{"formula": "CuZnP4O12", "sg": "C2/c", "xc": "DFT (r2SCAN)", "elastic constant (C46) [GPa]": -1.7}
{"formula": "C4H9ClO2S", "sg": "P21/c", "xc": "r2SCAN+rVV10", "elastic constant (C46) [GPa]": -2.0}